With rev-vdW-DF2, we obtain for SnSc2Se4 [R-3m] a volume of the unit cell (hexagonal axes) of 527.4 Å³ and a number of formula units Z of 3. With LAK, we obtain for the lithium aluminum phosphide Li6AlP3 [#8] a volume of the conventional unit cell (20 atoms) of 299.4 Å³ and a volume per atom of 14.97 Å³. With r²SCAN+D3(BJ), we obtain for the silver gold sulfide AgAuS [#15] a cell volume of 529.5 Å³, a number of formula units Z of 8 and a volume per atom of 22.06 Å³. Calculations on the titanium molybdenum silicide TiMoSi4 [#65] with DFT-r2SCAN yield a unit cell volume (12 atoms) of 163.9 Å³. With r²SCAN+D3(BJ), we obtain for CdI2-type stannic selenide a cell volume of 78.82 Å³, a number of atoms in the cell of 3 and a volume per atom of 26.27 Å³. With PET-OMat-S+D3(BJ) (machine-learned potential), we obtain for Ga2BAs3 [#156] a cell volume V of 118.5 Å³ and a number of formula units Z of 1. With PET-OMAD-S (machine-learned potential), we obtain for AuSbTe [C2/c] (remark: doubtful: it relaxed to a cell whose proportions differ from the given one's by over 8%) a volume of the unit cell of 617.6 Å³ and a number of atoms in the cell of 24. Calculations on chalcopyrite AISe with r²SCAN+D4 yield a unit cell volume (16 atoms) of 443.8 Å³. Calculations on BaAu5 [P6/mmm] with PET-OMAD-S (machine-learned potential) yield a volume of the unit cell of 128.3 Å³ and a number of atoms in the cell of 6. With DFT (LDA), we obtain for cubic SrF2 [Fm-3m] a cell volume V (12 atoms) of 181.7 Å³ and a volume per atom of 15.14 Å³. Calculations on SrVNO2 [#99] with PET-OMAD-S (machine-learned potential) yield a volume of the unit cell (Z = 1) of 60.20 Å³. Calculations on C15 TaV2 [#227] with PET-MAD-S 1.6 (machine-learned potential) yield a conventional cell volume (Z = 8) of 357.9 Å³ and a volume per atom of 14.91 Å³.